DFT results

When Y2RhIrIn4 (space group Amm2) is calculated with r2SCAN, the yttrium 4d occupation number per atom is 2.0, the centre of gravity of the occupied Y 4d states with respect to the Fermi energy is -2.50 eV, the rhodium 4d occupation number per atom is 8.5, the centre of gravity of the occupied Rh 4d states with respect to the Fermi energy is -2.31 eV, the iridium 5d occupation number per atom is 8.2 and the centre of gravity of the occupied Ir 5d states with respect to the Fermi energy is -2.43 eV.
We ran r2SCAN on hexagonal Zr3RhIr2Zn3 (space group P-62m) and found that its shear modulus is 48.7 GPa, its Young's modulus E is 133 GPa, its Poisson's ratio σ is 0.36, its mass density is 10.6 g/cm^3, its bulk modulus is 156 GPa and its universal elastic anisotropy (AU) is 0.70.